## cubic RuNiAl2 (Fm-3m)
PET-OMat-S (machine-learned potential) results
unit-cell volume (Z = 4): 204.3 Å³

## monoclinic Hg2Ge2P3As (C2)
revPBE0 results
unit-cell volume: 373.0 Å³
number of formula units Z: 2

## RbLi2SbS4 (I-42m)
DFT-r2SCAN results
unit-cell volume (Z = 2): 402.1 Å³

## tetragonal Li3CoAl (P4mm)
DFT-PBE results
unit-cell volume (20 atoms): 318.2 Å³
volume per atom: 15.91 Å³

## cubic K2AgAlCl6 (Fm-3m)
DFT-r2SCAN results
unit-cell volume: 1007 Å³
number of formula units Z: 4

## monoclinic Ba5V2BiO10 (Cm)
PBE+U results
unit-cell volume (Z = 2): 609.8 Å³

## monoclinic Li2Hg3S4 (Cm)
r2SCAN+rVV10 results
unit-cell volume: 387.9 Å³
number of formula units Z: 2

## BaHgIn (Imm2)
DFT-r2SCAN results
unit-cell volume: 385.1 Å³
number of formula units Z: 4
volume per atom: 32.09 Å³

## rhombohedral CdSiSb2 (R3m)
DFT (LDA) results
unit-cell volume (hexagonal axes, Z = 3): 358.2 Å³

## tetragonal ScFeAl5 (P4/mmm)
DFT-r2SCAN results
unit-cell volume (7 atoms): 114.1 Å³

## α-NaFeO2-type SrHfN2
DFT-HSE06 results
unit-cell volume (hexagonal axes, 12 atoms): 170.6 Å³

## monoclinic TlBr2F (C2/m)
r2SCAN+rVV10 results
unit-cell volume (16 atoms): 468.8 Å³
volume per atom: 29.30 Å³